compound & space group & theory & mean ε2 over 800–2500 nm (interband only, no Drude term) \\
\hline
Zr4Zn2In5 & P2/m & r2SCAN meta-GGA & 33 \\
Mg-Pd-Al compound Mg$_3$Pd$_{12}$Al & P4/mmm, tetragonal & r2SCAN meta-GGA & 37 \\
Ti-Ir-Al compound Ti$_2$Ir$_3$Al$_2$ & R-3m, rhombohedral & r2SCAN meta-GGA & 14 \\
Sr2NiCu3Sb4 & P-4m2 & r2SCAN meta-GGA & 27 \\
Ba-Hg compound BaHg & Pm-3m, cubic & r2SCAN meta-GGA & 22 \\
scandium tin carbide (Sc$_3$SnC) & Pm-3m, cubic & r2SCAN meta-GGA & 7.2 \\
NbHfSi$_2$P$_2$ & P4mm, tetragonal & r2SCAN meta-GGA & 17 \\
V-Fe compound V$_5$Fe$_3$ & P4/mmm, tetragonal & r2SCAN meta-GGA & 50 \\
V-W-Mn compound V$_6$WMn$_2$ & C2/m, monoclinic & r2SCAN meta-GGA & 47 \\
scandium hafnium platinum germanide (ScHfPt$_4$Ge$_2$) & Amm2, orthorhombic & r2SCAN meta-GGA & 17 \\
niobium cobalt germanide (Nb$_4$CoGe) & P4/mcc, tetragonal & r2SCAN meta-GGA & 47 \\
hafnium nickel boride (HfNi$_2$B$_4$) & Immm, orthorhombic & r2SCAN meta-GGA & 29 \\
Sc2ZrZnN & P4/mmm & r2SCAN meta-GGA & 12 \\
Sc-Cu-Ga compound Sc$_4$CuGa$_3$ & R-3m, rhombohedral & r2SCAN meta-GGA & 17 \\
Ti3SnC & Cmcm & r2SCAN meta-GGA & 27 \\
YScZr2As4 & P2/m & r2SCAN meta-GGA & 8.1 \\
SnCr$_4$GeN$_2$ & P-6m2, hexagonal & r2SCAN meta-GGA & 32 \\
La2Pt4AgSb3 & P-4m2 & r2SCAN meta-GGA & 28 \\
Pt3Sb & Cmmm & r2SCAN meta-GGA & 28 \\
Ru$_2$Sc$_2$Si$_2$C & C2/m, monoclinic & r2SCAN meta-GGA & 28 \\
lanthanum zirconium niobium nitride (LaZrNbN$_3$) & P2$_1$/m, monoclinic & r2SCAN meta-GGA & 16 \\
Sr-Rh-Al compound Sr$_2$RhAl$_3$ & P6$_3$/mmc, hexagonal & r2SCAN meta-GGA & 25 \\
La2Ir9Al16 & Immm & r2SCAN meta-GGA & 29 \\
gadolinium iron cobalt silicide (GdFeCoSi$_2$) & I-4m2, tetragonal & r2SCAN meta-GGA & 24 \\